(0001) trigonal PbIBr surface in No. 164 | band alignment in G0W0 (on r²SCAN's bands) | surface ionisation energy by G0W0 at the most stable face 7.64 eV | surface electron affinity by G0W0 3.87 eV
(100) tetragonal ZnPbLi2O4 surface in No. 119 | band alignment in G0W0 (on r²SCAN's bands) | surface ionisation energy by G0W0 at the most stable face 6.33 eV | surface electron affinity by G0W0 4.00 eV
(100) defect chalcopyrite In2ZnSe4 surface | band alignment in G0W0 (on r²SCAN's bands) | surface ionisation energy by G0W0 at the most stable face 7.45 eV | surface electron affinity by G0W0 5.23 eV